Calculated properties

crystal & symmetry & system & method & remark & result \\
\hline
Nb2Mn3Be & P63/mmc & (10-11) surface & DFT (r2SCAN) & - & specific surface energy 2.43 J m-2 \\
AlAsSiS & No. 156 & two-dimensional crystal, 3 layers thick & HSE06+D3 & - & cleavage energy 0.25 J m-2 \\
Au$_3$BaKH$_6$ & No. 146 & - & DFT (r2SCAN) & - & V/N 22.4 Å^3/atom \\
C$_2$H$_7$O$_2$N$_3$ & No. 2 & - & r²SCAN+rVV10 & - & 24 component of the elastic stiffness tensor in Voigt notation -6.9 GPa; 25 component of the elastic stiffness tensor in Voigt notation 2.5 GPa; 26 component of the elastic stiffness tensor in Voigt notation 14.8 GPa; 34 component of the elastic stiffness tensor in Voigt notation -3.9 GPa; 35 component of the elastic stiffness tensor in Voigt notation 2.1 GPa; 36 component of the elastic stiffness tensor in Voigt notation -3.2 GPa \\
CdCu$_2$GeSe$_2$S$_2$ & No. 5 & - & DFT (r2SCAN) & - & electric field gradient V$_{zz}$ at S 11.7 ×10²¹ V/m²; EFG asymmetry parameter η at the S site 0.24; magnitude of the S quadrupole coupling constant 19.7 MHz; highest S NQR frequency 9.92 MHz \\
wurtzite GaN & P63mc & C on N's site next to a vacancy of N & DFT (r2SCAN) & - & metastable ε(2+/+) − E$_v$ 0.36 eV; metastable ε(+/0) − E$_v$ 0.30 eV \\
Cd5OS4 & I-4m2 & at 300 K & DFT (r2SCAN) & - & cubic-to-harmonic force ratio in percent at classical thermal displacements 24; percentage contribution of four-phonon processes to the scattering of heat-carrying phonons 30; percentage of κ$_{lat}$ carried by phonon coherences 2 \\
C12H19N5O2 & P-1 & - & r²SCAN+rVV10 & - & compression modulus 16 GPa \\
GaMg$_2$Si & No. 38 & -1.5% uniaxial strain parallel to [100] & DFT (r2SCAN) & - & minimum optical phonon frequency ω$_{min}$ at the Γ point (imaginary modes negative) 131.6 cm^-1 \\
TaNCl & No. 166 & - & r²SCAN+rVV10 & - & magnetic moment per atom 0.00 μB per atom \\
Co$_4$VTi$_3$ & No. 123 & - & DFT (PBEsol) & - & ΔH$_f$ -0.32 eV per atom \\
GaNi$_5$ & No. 65 & - & DFT (r2SCAN) & - & 44 component of the elastic stiffness tensor in Voigt notation 134 GPa; 55 component of the elastic stiffness tensor in Voigt notation 132 GPa; 66 component of the elastic stiffness tensor in Voigt notation 126 GPa \\
In$_4$Pt$_{15}$Mn & No. 123 & - & DFT (r2SCAN) & - & Mn-3d N(E$_F$) per eV per Mn atom 0.37; Pt-5d N(E$_F$) per eV per Pt atom 0.93; In-5s N(E$_F$) per eV per In atom 0.16; In-5p N(E$_F$) per eV per In atom 0.099 \\
Ga$_{0.5}$In$_{0.5}$As/Al$_{0.25}$Ga$_{0.75}$As$_{0.75}$Sb$_{0.25}$ interface on a (001) In$_{0.25}$Al$_{0.75}$As substrate & - & - & HSE06+SOC & - & ΔE$_c$ (second layer relative to the first layer) 0.531 eV; ΔE$_v$ (first layer relative to the second layer) -0.0659 eV; theoretical E$_g$(first layer) 0.727 eV; theoretical E$_g$(second layer) 1.19 eV \\
RuCrVGe & No. 216 & - & DFT (r2SCAN) & - & Curie transition temperature 1080 K; mean-field transition temperature T$_{MF}$ 1550 K; Weiss constant θ -1530 K; spin wave (SW) bandwidth W$_{SW}$ 1090 meV \\
Ag$_3$PdSr$_2$ & No. 25 & - & DFT (r2SCAN) & - & V/N 25.8 Å^3/atom \\
GaCuMg$_2$S$_4$ & No. 121 & - & DFT (LDA) & - & theoretical VBM–CBM gap 1.69 eV \\
PdCaBN & No. 129 & neutral N vacancy, in the nitrogen-rich limit & DFT (r2SCAN) & - & formation energy before relaxation 4.37 eV; change in total magnetic moment 0.0 μ_B \\
a-Ti-Zr-Al (32 at.% Zr and 12 at.% Al, balance Ti) & - & - & DFT (r2SCAN) & a learned potential made the glass; some cells are partly ordered; not converged & Seebeck coefficient at room temperature 2.3 μV/K \\
Sc$_2$Na$_2$TeS$_6$ & No. 12 & - & r²SCAN shifted to the HSE06 gap & - & direct-transition absorption onset at α = 1 × 10⁴ cm⁻¹ 2.83 eV; theoretical absorption onset relative to the band gap 0.04 eV; direct-transition absorption onset at α = 10 × 10⁴ cm⁻¹ 2.91 eV; direct absorption coefficient at 589 nm 0.00 per μm; η$_{max}$ of an ideal 0.5 μm thick solar cell (direct transitions only) 6.6 % \\
La$_4$SiAsTe$_2$ & No. 10 & - & r²SCAN+rVV10 & - & average net Bader charge per La atom 1.58 e; average net Bader charge per Si atom -1.91 e; average net Bader charge per As atom -1.76 e; average net Bader charge per Te atom -1.33 e \\
PdTiGe & No. 186 & - & r²SCAN+rVV10 & doubtful: it includes the strain energy of another functional's geometry & ΔH$_f$ -0.68 eV per atom \\
La2AgN & Cmcm & (021) surface & DFT (r2SCAN) & - & specific surface energy 0.84 J m-2 \\
MoGaAl & Cmcm & (021) surface & DFT (r2SCAN) & - & specific surface energy 2.19 J m-2 \\